Calculated properties

Formula, Space group, Case, Method, Remark, Result
In3GaPAs3, P3m1, -0.75% biaxial strain in the (0001) plane, r²SCAN, -, "energy relative to the unstrained cell 1.339 meV/atom; mean in-plane stress, positive in tension -1.056 GPa"
CsRb4CuSb2, R-3m, +2.25% shear strain between [0001] and [1-100], PBEsol, -, energy relative to the unstrained cell 0.126 meV/atom; shear stress 0.047 GPa
Zn4OTe3, P-43m, -1.5% biaxial strain in the (001) plane, optB88-vdW, -, "energy relative to the unstrained cell 2.236 meV/atom; mean in-plane stress, positive in tension -0.897 GPa"
hexagonal IrCu11, "P-62m, No. 189", "under biaxial strain of +3% in the (11-20) plane, other dimensions fixed", r²SCAN, doubtful, energy relative to the unstrained cell 21.94 meV/atom
trigonal ordered GaTe0.25S0.75, "P3m1, No. 156", (0001)-plane biaxial strain: -0.75%, r2SCAN+D3(BJ), -, "energy relative to the unstrained cell 1.101 meV/atom; mean in-plane stress, positive in tension -1.010 GPa"
trigonal MgCdZn4O6, "P3, No. 143", "under biaxial strain of +3% in the (0001) plane, other dimensions fixed", HSE06, doubtful: two programs disagree under PBEsol, energy relative to the unstrained cell 19.98 meV/atom
SnGe5, Imm2, "+4.5% biaxial strain in the (010) plane, other dimensions held", GFN1-xTB (tight binding), -, "energy relative to the unstrained cell 45.22 meV/atom; mean in-plane stress, positive in tension 5.528 GPa"
LaCuS2, P3m1, +0.75% shear strain between [0001] and [1-100], PBEsol, -, energy relative to the unstrained cell 0.081 meV/atom; shear stress 0.160 GPa
Ga2CrTeO8, Cmmm, +1.2% biaxial strain in the (001) plane, r²SCAN, doubtful: two programs disagree under PBEsol, energy relative to the unstrained cell 3.314 meV/atom
kesterite-type copper zinc tin selenide, -, -3% strain applied along the [100] axis, PET-OMat-S (machine-learned potential), -, "energy relative to the unstrained cell 2.575 meV/atom; uniaxial stress, positive in tension -1.110 GPa"
tetragonal ordered AlSb0.5As0.5, "P4/mmm, No. 123", +1.2% strain applied along the [110] axis, PET-OMat-S (machine-learned potential), -, "energy relative to the unstrained cell 1.090 meV/atom; uniaxial stress, positive in tension 1.320 GPa"
wurtzite-kesterite AZTS, -, "under biaxial strain of +1.5% in the (001) plane, other dimensions fixed", PBEsol, -, "energy relative to the unstrained cell 4.423 meV/atom; mean in-plane stress, positive in tension 2.054 GPa"
tetragonal Ba4Hf3O10, "I4/mmm, No. 139", +2.25% [100]/[001] shear strain, PBEsol, -, energy relative to the unstrained cell 1.486 meV/atom; shear stress 1.393 GPa
monoclinic ruthenium diselenide, "C2/m, No. 12", +3.6% [001]/[010] shear strain, HSE06+D3(BJ), -, energy relative to the unstrained cell 6.340 meV/atom; shear stress 2.991 GPa
tetragonal TaNb2Mo5, "I4/mmm, No. 139", "under biaxial strain of -1.5% in the (001) plane, other dimensions fixed", PET-OMat-S (machine-learned potential), -, "energy relative to the unstrained cell 12.65 meV/atom; mean in-plane stress, positive in tension -8.444 GPa"
thortveitite (scandium pyrosilicate), -, -0.5% strain applied along the [001] axis, PBEsol, -, "energy relative to the unstrained cell 0.149 meV/atom; uniaxial stress, positive in tension -0.830 GPa"
tetragonal ordered Ga0.75Al0.25N, "I-42m, No. 121", -3% strain applied along the [001] axis, r²SCAN, -, "energy relative to the unstrained cell 5.541 meV/atom; uniaxial stress, positive in tension -4.977 GPa"
orthorhombic Sc4Sb3Se, "Cmmm, No. 65", (001)-plane biaxial strain: -0.5%, PET-OMAD-S (machine-learned potential), -, "energy relative to the unstrained cell 0.508 meV/atom; mean in-plane stress, positive in tension -0.702 GPa"
cubic CsCdCl3, Pm-3m, +3% biaxial strain in the (001) plane, BLYP, -, "energy relative to the unstrained cell 8.559 meV/atom; mean in-plane stress, positive in tension 1.315 GPa"
rhombohedral Sb2ScAlO6, "R3m, No. 160", +1.5% [1-100]/[0001] shear strain, r²SCAN, -, energy relative to the unstrained cell 0.247 meV/atom; shear stress 0.399 GPa
RbCo3O6, C2/m, -1% biaxial strain in the (010) plane, SevenNet-l3i5 (machine-learned potential), -, "energy relative to the unstrained cell 0.754 meV/atom; mean in-plane stress, positive in tension -0.862 GPa"
tetragonal Pt2Cu5Ni, "I4/mmm, No. 139", "under biaxial strain of +2% in the (100) plane, other dimensions fixed", BEEF-vdW, -, "energy relative to the unstrained cell 10.19 meV/atom; mean in-plane stress, positive in tension 6.143 GPa"
zinc blende Si0.5Ge0.5, -, "+2.25% uniaxial deformation along [110], cell otherwise fixed", MS2, -, "energy relative to the unstrained cell 5.956 meV/atom; uniaxial stress, positive in tension 3.854 GPa"
SnGe, C2/m, -1.6% biaxial strain in the (001) plane, GFN1-xTB (tight binding), -, "energy relative to the unstrained cell 4.176 meV/atom; mean in-plane stress, positive in tension -1.531 GPa"